First-principles data

Within DFT-PBEsol, Mo4NbN3 (space group C2/m) is found to have a logarithmic average phonon frequency ω_log of 19.1 meV, a clean-limit London penetration depth of 78 nm, a ξ0 (clean limit) of 9 nm, a relative spread of the superconducting gap Δk across the Fermi surface of 37 % and a λ⟨ω²⟩ of 1061 meV².